According to r2SCAN+rVV10, CuAsO4 in C2/m has a vibrational Helmholtz energy A_vib at 50 K of 81 meV per atom, a vibrational Helmholtz energy A_vib at 100 K of 80 meV per atom, a vibrational Helmholtz energy A_vib at 200 K of 73 meV per atom, a vibrational Helmholtz energy A_vib at 298 K of 61 meV per atom, a vibrational Helmholtz energy A_vib at 600 K of -11 meV per atom and a vibrational Helmholtz energy A_vib at 1000 K of -159 meV per atom.
At the r²SCAN level, Sc2YIO8 in Cmmm shows an EFG tensor eigenvalue Vzz for I of -4.47 ×10²¹ V/m², an EFG asymmetry (I) of 0.78, an I NQCC (absolute value) of 74.4 MHz and a max. NQR freq. (I) of 20.4 MHz.
According to r2SCAN with HSE06 band edges, Ti3Pt/diamond(100) (remark: this method failed its lab check) has an n-type Schottky barrier height of 3.34 eV and a p-type Schottky barrier height of 1.96 eV.
According to SevenNet-0 (machine-learned potential), Ru2BiSb in Pmc21 (1 + 1 superlattice) has a Debye temperature from elastic constants of 199.8 K.
At the revTPSS level, Zn11La in I41/amd shows an average volume per atom of 15.3 Å^3/atom.
At the HSE level, Ga3La2KGe5As4O2 in P2/m shows an average volume per atom of 22.8 Å^3/atom.
According to r2SCAN+rVV10, P-3m1 MgCl2(0001) on P63/mmc GaS(0001) has an interfacial work of separation of 0.223 J m-2, a minimum interfacial distance of 3.75 Å and an interfacial dipole energy of -0.0273 eV.
According to r²SCAN, ZnGa3Al2 in P-1 has a ρλ product along the least favorable axis of 7.83 ×10⁻¹⁶ Ω m².
According to r2SCAN+rVV10, Pmmn CuTe(001) on Pnma GeS(100) has a minimum interfacial distance of 3.50 Å and an interfacial dipole energy of -0.17 eV.
According to r²SCAN, SnRa in Cmcm has an elastic shear modulus of 16 GPa and a modulus of elasticity of 39 GPa.
At the r²SCAN level, ZnCu3Pd in C2/m shows a Pd 4d PDOS at EF (states/eV/Pd atom) of 0.19, a Cu 3d PDOS at EF (states/eV/Cu atom) of 0.10 and a Zn 3d PDOS at EF (states/eV/Zn atom) of 0.009.
At the r2SCAN with HSE06 band edges level, Zr5Si3/GaP(100) (remark: this method failed a lab check: a barrier's change between two contacts on one III–V crystal; this method failed a lab check: a barrier's change between two nitrides or other such compounds on Si or Ge) shows an n-type Schottky barrier height of 1.12 eV and a p-type Schottky barrier height of 1.12 eV.